Compound; Symmetry; System; Functional; Remark; Result
BiLa2SbTe2; P-4m2, tetragonal; neutral Bi on the La site, 24-atom cell, from the pure elements; PBEsol; -; formation energy 4.06 eV
WV3Si2C6; P3m1, trigonal; P3m1 order with 33% unlike pairs; MACE-MPA-0 (machine-learned potential); -; energy relative to the P3m1 order with 0% unlike pairs -21.79 meV/atom
MgCdZn2Te4; I-42m; N on Te's site, in the growth that favours it most; r2SCAN+rVV10 with HSE06 band edges; -; "formation energy with Fermi level at valence band top (charge 0) 2.93 eV; formation energy with Fermi level at valence band top (charge -1) 3.00 eV"
NpNaO4; Cmmm, orthorhombic; -; r2SCAN+U; -; volume 14.2 Å³ per atom
MgCa3O4; Cmmm, orthorhombic; +0.8% uniaxial strain along [001]; HSE06; -; calculated band gap 5.58 eV
Pmc21 AlGaN2(010) on Im-3m Mo(100); -; -; r2SCAN+rVV10; "an idealized interface; this method failed its lab check"; "inverse interface capacitance with relaxed ions -1.7 m²/F; added equivalent oxide thickness with relaxed ions -0.6 Å"
SrTeO3·H2O; P2_1/c, monoclinic; -; r2SCAN+rVV10; -; "mean phonon frequency (Sr) 138 cm-1; mean phonon frequency (H) 1675 cm-1; mean phonon frequency (Te) 183 cm-1; mean phonon frequency (O) 391 cm-1"
Zn6Ag6Ca; Immm, orthorhombic; -; r2SCAN; -; states at the Fermi level 0.30 per eV per atom
amorphous Ti57Y43; -; -; r2SCAN; a learned potential made the glass; "density 4.525 g/cm³; mean coordination 11.807; mean bond length 3.196 Å; formation energy 0.215 eV/atom"
Sc4SbTe3; I4/mmm, tetragonal; -; r2SCAN+rVV10; -; "density 5.65 g/cm³; energy above competing phases 50 meV/atom; cohesive energy 4.67 eV/atom; states at Fermi level 0.58 per eV per atom"
Zr3Au electrode on HfO2; -; -; r2SCAN; "a learned potential made the glass; this method failed a lab check: effective work function on HfO₂"; effective work function 3.491 eV
OsSr2H6; Fm-3m, cubic; -; r2SCAN with spin–orbit coupling; -; "valence split off energy 0.45 eV; valence spin splitting 0.00 meV; valence spin splitting coefficient α 0.00 eV Å; conduction spin splitting 0.00 meV; conduction spin splitting coefficient α 0.00 eV Å"
CoZn2F6; R3, rhombohedral; -; r2SCAN+U; -; formation energy -2.45 eV per atom
AuRhMg2; Fm-3m, cubic; -; r2SCAN; -; calculated band gap 0.00 eV
C14H24LiP; P-1, triclinic; -; r2SCAN+rVV10; -; "energy above hull 101 meV/atom; cohesive energy 4.35 eV/atom; density 1.13 g/cm³"
Ga3La2Sr; P4/mmm, tetragonal; -; r2SCAN; -; lowest optical phonon at the zone centre (negative if imaginary) 52.71 cm⁻¹
Ga5NiZr; P4/mmm, tetragonal; -; r2SCAN; -; "shear modulus 44.2 GPa; Young's modulus 117 GPa; Poisson ratio 0.32; density 7.36 g/cm³; hydrostatic bulk modulus 111 GPa; universal anisotropy index 0.51"
LiK2OCl; P4/mmm, tetragonal; -; r2SCAN shifted to the HSE06 gap; -; "refractive index at 589 nm (across c) 1.65; refractive index at 589 nm (along c) 1.61"
AlIn5As6(10-10) surface; P31m, trigonal; 12.7 Å film; HSE06; -; calculated band gap 1.49 eV
Ag6MgCa12; Im-3, cubic; -; r2SCAN; -; "states at the Fermi level per eV per atom of its element (Ca 3d) 0.76; states at the Fermi level per eV per atom of its element (Ag 4d) 0.023"
Nb/InAs (001) stack; -; -; r2SCAN with HSE06 band edges; "this method failed a lab check: a barrier's change between two contacts on one III–V crystal; this method failed a lab check: a barrier's change between two nitrides or other such compounds on Si or Ge"; "electron barrier -0.44 eV; hole barrier 0.69 eV"
Pb7Sn3; C2/m; -2% biaxial strain in the (001) plane; PBEsol; -; "density of states within about 0.2 eV of the Fermi level 0.503 states/eV per atom; mean in-plane stress, positive in tension -1.287 GPa"
FeZnP2O7; P-1, triclinic; -; r2SCAN+U; -; "electron mass (at 17° from [01−1]) 0.54 m_e; electron mass (at 7° from [1−1−1]) 0.60 m_e; electron mass (at 14° from a) 0.71 m_e"
Al4Se5S; Cm, monoclinic; -; rVV10; -; calculated band gap 1.63 eV
AuZn8; I4/mmm; -; r2SCAN; -; "states at the Fermi level per eV per atom of its element (Au 5d) 0.087; states at the Fermi level per eV per atom of its element (Zn 3d) 0.010"
alpha-cristobalite SiO2; -; valence-band holes; r2SCAN with spin–orbit coupling; -; "highest power factor over relaxation time (300 K) 13 ×10¹⁰ W/(m K² s); highest power factor over relaxation time (600 K) 34 ×10¹⁰ W/(m K² s); highest power factor over relaxation time (900 K) 44 ×10¹⁰ W/(m K² s)"
CsScSe2O8; P-3m1, trigonal; -; SCAN; -; calculated band gap 4.51 eV
Zr3N4; Pnma; holes; HSE06 with spin–orbit coupling; -; "Seebeck coefficient at 900 K (doping 1e+18 per cm³) 641 μV/K; Seebeck coefficient at 900 K (doping 1e+19 per cm³) 444 μV/K; Seebeck coefficient at 900 K (doping 1e+20 per cm³) 254 μV/K; Seebeck coefficient at 900 K (doping 1e+21 per cm³) 106 μV/K"
PbBa4P; P4/mmm, tetragonal; -; PET-OMat-S (machine-learned potential); -; "elastic constant C44 3.85 GPa; highest zone-centre vibration of the computed cell 155.6 cm⁻¹; Poisson's ratio (Hill average) 0.342; longitudinal speed of sound in a polycrystal 2.534 km/s; transverse speed of sound in a polycrystal 1.242 km/s; elastic Debye temperature 117.1 K"
CrMo(010) surface; Cmmm, orthorhombic; 12.8 Å film; LDA; -; density of states within about 0.2 eV of the Fermi level 0.835 states/eV per atom
M'-TaLuO4; P2/c, monoclinic; Ru atom occupying a Ta lattice site; r2SCAN, against HSE06's band edges; -; "defect's acceptor level, above the valence-band top 3.24 eV; defect's deepest level, from the nearer band edge 2.51 eV"
Al0.7Nb0.3O1.8/GaN; -; -; r2SCAN with hybrid band edges; a learned potential made the glass; hole barrier 1.34 eV